Computed values

Ag2PbSiS4 (space group I222, No. 23) | r2SCAN shifted to the HSE06 gap | theoretical E_onset − Eg: 0.45 eV | energy at which direct absorption first reaches 10 per micrometre: 3.10 eV | α_direct at λ = 589 nm: 2.6 per μm | ideal solar conversion efficiency of a 0.5 micron thick PV cell without phonon-assisted absorption: 19.0 %
Bi2CdPtO6 (space group R3, No. 146) | r2SCAN shifted to the HSE06 gap | theoretical E_onset − Eg: 0.09 eV | energy at which direct absorption first reaches 10 per micrometre: 2.93 eV | α_direct at λ = 589 nm: 0.00 per μm | ideal solar conversion efficiency of a 0.5 micron thick PV cell without phonon-assisted absorption: 16.4 %